Formula  Space group  Theory  Energy above hull [meV/atom]  Density [g/cm³]  Formation energy with spin-orbit coupling [eV/atom]
LiV₂I₆  C2  r2SCAN+U+rVV10  0.0  4.94  -0.806